hexagonal ordered Hf0.5Zr0.5P (No. 187) / DFT (r2SCAN) / second-order elastic constant C11: 225 GPa / second-order elastic constant C12: 98.9 GPa / second-order elastic constant C13: 103 GPa / second-order elastic constant C33: 268 GPa / second-order elastic constant C44: 132 GPa
triclinic Na2NiO10Si4 (No. 2) / r2SCAN+U / second-order elastic constant C44: 32.6 GPa / second-order elastic constant C55: 39.6 GPa / second-order elastic constant C66: 40.3 GPa / second-order elastic constant C14: 3.2 GPa / second-order elastic constant C15: -11.4 GPa / second-order elastic constant C16: -8.1 GPa
Ir3PdGe4 (Pm) / DFT (r2SCAN) / second-order elastic constant C44: 76.4 GPa / second-order elastic constant C55: 87.4 GPa / second-order elastic constant C66: 86.4 GPa / second-order elastic constant C15: 2.9 GPa / second-order elastic constant C25: -0.2 GPa / second-order elastic constant C35: 4.6 GPa
monoclinic In3La4Ni2 (No. 10) / DFT (r2SCAN) / second-order elastic constant C11: 96.1 GPa / second-order elastic constant C12: 36.8 GPa / second-order elastic constant C13: 37.7 GPa / second-order elastic constant C22: 78.3 GPa / second-order elastic constant C23: 45.7 GPa / second-order elastic constant C33: 65.1 GPa
Ni2VS3 (P21/m) / r2SCAN+rVV10 / second-order elastic constant C44: 59.2 GPa / second-order elastic constant C55: 29.8 GPa / second-order elastic constant C66: 24.3 GPa / second-order elastic constant C15: 8.8 GPa / second-order elastic constant C25: 12.1 GPa / second-order elastic constant C35: 37.9 GPa
monoclinic Ca2In7Sn2 (No. 12) / DFT (r2SCAN) / second-order elastic constant C44: 10.1 GPa / second-order elastic constant C55: 18.6 GPa / second-order elastic constant C66: 10.3 GPa / second-order elastic constant C15: -1.7 GPa / second-order elastic constant C25: 0.9 GPa / second-order elastic constant C35: 2.4 GPa
hexagonal B3Pd7 (No. 186) / DFT (r2SCAN) / second-order elastic constant C11: 280 GPa / second-order elastic constant C12: 145 GPa / second-order elastic constant C13: 147 GPa / second-order elastic constant C33: 256 GPa / second-order elastic constant C44: 45.6 GPa
hexagonal Al2NiTi6 (No. 189) / DFT (r2SCAN) / second-order elastic constant C11: 234 GPa / second-order elastic constant C12: 94.7 GPa / second-order elastic constant C13: 73.4 GPa / second-order elastic constant C33: 224 GPa / second-order elastic constant C44: 74.7 GPa
orthorhombic AgGeSr (No. 44) / DFT (r2SCAN) / second-order elastic constant C11: 120 GPa / second-order elastic constant C12: 27.1 GPa / second-order elastic constant C13: 37.2 GPa / second-order elastic constant C22: 74.7 GPa / second-order elastic constant C23: 32.4 GPa / second-order elastic constant C33: 98.8 GPa
cubic H4MgNiSr (No. 198) / DFT (r2SCAN) / second-order elastic constant C11: 90.7 GPa / second-order elastic constant C12: 33.1 GPa / second-order elastic constant C44: 35.8 GPa
orthorhombic CuIrPtZr (No. 47) / DFT (r2SCAN) / second-order elastic constant C11: 323 GPa / second-order elastic constant C12: 182 GPa / second-order elastic constant C13: 170 GPa / second-order elastic constant C22: 304 GPa / second-order elastic constant C23: 172 GPa / second-order elastic constant C33: 306 GPa
triclinic CoCu6F12 (No. 2) / r2SCAN+U / second-order elastic constant C45: -8.3 GPa / second-order elastic constant C46: -0.3 GPa / second-order elastic constant C56: 2.5 GPa
Bi2Fe4O9 (Pbam) / r2SCAN+U / second-order elastic constant C44: 54.4 GPa / second-order elastic constant C55: 39.3 GPa / second-order elastic constant C66: 63.5 GPa
orthorhombic Al5Pd3Sr (No. 63) / DFT (r2SCAN) / second-order elastic constant C44: 20.4 GPa / second-order elastic constant C55: 37.5 GPa / second-order elastic constant C66: 51.9 GPa
KGe3As3 (Pnma) / r2SCAN+rVV10 / second-order elastic constant C44: 14.9 GPa / second-order elastic constant C55: 6.9 GPa / second-order elastic constant C66: 37.2 GPa
orthorhombic Co3FeMn4 (No. 71) / DFT (r2SCAN) / second-order elastic constant C11: 218 GPa / second-order elastic constant C12: 112 GPa / second-order elastic constant C13: 117 GPa / second-order elastic constant C22: 292 GPa / second-order elastic constant C23: 47.1 GPa / second-order elastic constant C33: 293 GPa
monoclinic Ca2CrO6Ta (No. 11) / r2SCAN+U / second-order elastic constant C44: 112 GPa / second-order elastic constant C55: 117 GPa / second-order elastic constant C66: 99.0 GPa / second-order elastic constant C15: 3.6 GPa / second-order elastic constant C25: -4.3 GPa / second-order elastic constant C35: 1.5 GPa
Y2ON (C2/c) / DFT (r2SCAN) / second-order elastic constant C11: 311 GPa / second-order elastic constant C12: 107 GPa / second-order elastic constant C13: 75.8 GPa / second-order elastic constant C22: 316 GPa / second-order elastic constant C23: 75.9 GPa / second-order elastic constant C33: 337 GPa
defect chalcopyrite magnesium gallium selenide / r2SCAN+rVV10 and r2SCAN / second-order elastic constant C11: 57.8 GPa / second-order elastic constant C12: 25.7 GPa / second-order elastic constant C13: 35.2 GPa / second-order elastic constant C33: 58.2 GPa / second-order elastic constant C44: 33.5 GPa / second-order elastic constant C66: 26.7 GPa
orthorhombic Cr5W (No. 65) / DFT (r2SCAN) / second-order elastic constant C11: 302 GPa / second-order elastic constant C12: 89.5 GPa / second-order elastic constant C13: 41.4 GPa / second-order elastic constant C22: 297 GPa / second-order elastic constant C23: 36.6 GPa / second-order elastic constant C33: 349 GPa
Y3Cu3Sb4 (I-43d) / DFT (r2SCAN) / second-order elastic constant C11: 156 GPa / second-order elastic constant C12: 45.2 GPa / second-order elastic constant C44: 53.7 GPa
Ta3W (Cm) / DFT (r2SCAN) / second-order elastic constant C46: -0.6 GPa
C4H4CuN4O6 (Pmna) / r2SCAN+rVV10 / second-order elastic constant C44: 20.2 GPa / second-order elastic constant C55: 5.4 GPa / second-order elastic constant C66: 6.8 GPa
double perovskite CoO6Pr2Ti / r2SCAN+U / second-order elastic constant C44: 101 GPa / second-order elastic constant C55: 84.1 GPa / second-order elastic constant C66: 67.9 GPa / second-order elastic constant C15: 0.8 GPa / second-order elastic constant C25: -7.6 GPa / second-order elastic constant C35: 7.1 GPa
hexagonal CaGa6La2 (No. 191) / DFT (r2SCAN) / second-order elastic constant C11: 154 GPa / second-order elastic constant C12: 43.5 GPa / second-order elastic constant C13: 26.2 GPa / second-order elastic constant C33: 107 GPa / second-order elastic constant C44: 47.0 GPa
monoclinic MoNb3V (No. 12) / DFT (r2SCAN) / second-order elastic constant C46: -24.1 GPa
tetragonal diplatinum silicide / DFT (r2SCAN) / second-order elastic constant C11: 324 GPa / second-order elastic constant C12: 225 GPa / second-order elastic constant C13: 174 GPa / second-order elastic constant C33: 279 GPa / second-order elastic constant C44: 61.6 GPa / second-order elastic constant C66: 171 GPa
orthorhombic B4NiSc (No. 55) / DFT (r2SCAN) / second-order elastic constant C11: 502 GPa / second-order elastic constant C12: 149 GPa / second-order elastic constant C13: 77.9 GPa / second-order elastic constant C22: 505 GPa / second-order elastic constant C23: 84.1 GPa / second-order elastic constant C33: 387 GPa
C15H24CrN3 (R3) / r2SCAN+rVV10 / second-order elastic constant C15: -1.1 GPa
triclinic C30H32N6NiO4P2S4 (No. 2) / r2SCAN+rVV10 / second-order elastic constant C11: 16.8 GPa / second-order elastic constant C12: 2.3 GPa / second-order elastic constant C13: 10.0 GPa / second-order elastic constant C22: 18.9 GPa / second-order elastic constant C23: 10.0 GPa / second-order elastic constant C33: 38.3 GPa
hexagonal CaPdSn (No. 189) / DFT (r2SCAN) / second-order elastic constant C11: 116 GPa / second-order elastic constant C12: 62.0 GPa / second-order elastic constant C13: 53.4 GPa / second-order elastic constant C33: 108 GPa / second-order elastic constant C44: 36.6 GPa
monoclinic AgHfO5P (No. 15) / DFT (r2SCAN) / second-order elastic constant C44: 7.6 GPa / second-order elastic constant C55: 86.1 GPa / second-order elastic constant C66: 39.4 GPa / second-order elastic constant C15: 29.8 GPa / second-order elastic constant C25: -0.1 GPa / second-order elastic constant C35: -27.0 GPa